Simulation summary

Y2Sc4Al3InN10 (C2/m) by LDA (remark: doubtful) => m$_{e}$* 0.45 m_0
triclinic C$_{10}$H$_{4}$Cl$_{2}$N$_{2}$S (P$\bar{1}$) by r²SCAN+rVV10 => m$_{e}$* 3.10 m_0
Mg2CdZnS4 (Cm), at 6 GPa by r²SCAN => m$_{e}$* 0.23 m_0
triclinic Y$_{2}$Cl$_{2}$IBr$_{3}$ (P1) by r²SCAN+D3(BJ) (remark: doubtful) => m$_{e}$* 1.38 m_0
orthorhombic Al$_{2}$Ga$_{2}$P$_{2}$AsSb (Pmm2) by r²SCAN => m$_{e}$* 0.18 m_0
Mo₂VReS₈ (Imm2, No. 44), (010)-plane biaxial strain: +2.4%, cell clamped out of plane by r²SCAN+rVV10 (remark: doubtful: the gap is so narrow that the bands may be inverted) => m$_{e}$* 0.77 m_0
triclinic C$_{6}$H$_{10}$N$_{8}$O$_{5}$ (P$\bar{1}$) by r²SCAN+rVV10 => m$_{e}$* 8.90 m_0
Na5H3F2 (C2/m) by PBEsol => m$_{e}$* 0.69 m_0
tetragonal Na$_{2}$TlNbO$_{4}$ (I$\bar{4}$2m) by LDA => m$_{e}$* 0.62 m_0
trigonal MgZn$_{5}$S$_{3}$Te$_{3}$ (P3m1) by r²SCAN => m$_{e}$* 0.18 m_0
trigonal In$_{2}$Ga$_{4}$O$_{9}$ (P$\bar{3}$c1) by r²SCAN => m$_{e}$* 0.23 m_0
orthorhombic ZnScInO$_{4}$ (Imma) by r²SCAN => m$_{e}$* 0.31 m_0
tetragonal Rb$_{2}$EuMgBi$_{2}$ (P$\bar{4}$m2) by r²SCAN+rVV10 => m$_{e}$* 0.41 m_0
monoclinic Ca(SCN)$_{2}$ (C2/c) by r²SCAN => m$_{e}$* 1.90 m_0
cubic NbOsSb (F$\bar{4}$3m) by r²SCAN => m$_{e}$* 0.32 m_0
tetragonal RbCuMnSe$_{2}$ (I$\bar{4}$m2) by r²SCAN => m$_{e}$* 0.31 m_0
monoclinic TlInF$_{4}$ (C2/c) by r²SCAN => m$_{e}$* 0.58 m_0
PuTiBr6 (C2/m) by r²SCAN+U+rVV10 => m$_{e}$* 4.10 m_0
rhombohedral Y$_{2}$MgCoO$_{6}$ (R$\bar{3}$) by r²SCAN+U => m$_{e}$* 11.00 m_0
orthorhombic Ag$_{2}$SbAlSe$_{4}$ (Ama2) by EV93 (remark: doubtful: the gap is so narrow that the bands may be inverted) => m$_{e}$* 0.43 m_0
rhombohedral SrB$_{2}$TeO$_{6}$ (R$\bar{3}$) by r²SCAN => m$_{e}$* 0.98 m_0
monoclinic BaCa$_{2}$F$_{6}$ (C2/m) by r²SCAN => m$_{e}$* 0.62 m_0
orthorhombic Cs$_{2}$Ag$_{2}$TiSe$_{4}$ (C222) by r²SCAN+rVV10 => m$_{e}$* 0.90 m_0
Li6AgAuO2 (P-6m2) by LAK => m$_{e}$* 0.38 m_0
tetragonal Ga$_{4}$PAs$_{2}$Sb (I$\bar{4}$) by r²SCAN => m$_{e}$* 0.06 m_0
tetragonal CrSnIrO$_{6}$ (P4$_{2}$nm) by r²SCAN+U => m$_{e}$* 1.40 m_0
Cs4AuH2Cl (P2/m) by r²SCAN+rVV10 => m$_{e}$* 0.53 m_0
rhombohedral LiSbS$_{2}$ (R$\bar{3}$) by r²SCAN => m$_{e}$* 0.92 m_0
monoclinic Ag$_{2}$CdGeTeSe$_{3}$ (Cm) by r²SCAN+rVV10 => m$_{e}$* 0.07 m_0
rhombohedral Sr$_{6}$La$_{2}$Al$_{5}$Ta$_{3}$O$_{24}$ (R$\bar{3}$m) by r²SCAN => m$_{e}$* 1.50 m_0
orthorhombic CsCoInF$_{6}$ (Imma) by r²SCAN+U => m$_{e}$* 0.61 m_0
tetragonal BaPbTe$_{2}$ (P4/mmm) by HSE06 => m$_{e}$* 0.16 m_0